First-principles data

Electrons in cubic Hf3N4 (I-43d) was studied in HSE06 + spin-orbit coupling, where its Seebeck coefficient at room temperature and a carrier concentration of 1e+18 cm⁻³ equals -434 uV/K, its Seebeck coefficient at room temperature and a carrier concentration of 1e+19 cm⁻³ equals -240 uV/K, its Seebeck coefficient at room temperature and a carrier concentration of 1e+20 cm⁻³ equals -83 uV/K and its Seebeck coefficient at room temperature and a carrier concentration of 1e+21 cm⁻³ equals -21 uV/K.
BaPt$_2$Sn$_2$ (P4/nmm, #129) was studied in DFT (r2SCAN), where its ε$_1$ at 633 nm equals -11 and its optical dielectric constant (imaginary part, 633 nm) equals 14.
Within r²SCAN+rVV10, half-Heusler niobium iron antimonide (110) covered by bcc chromium(110) is found to have a shortest distance across the interface of 2.54 angstrom and an interface dipole of 0.92 eV.
Within r²SCAN with HSE06 band edges, substitutional Co in diamond cubic silicon is found to have an unpaired electron number in the q = +1 state of 0.00 and an unpaired electron number in the q = 0 state of 1.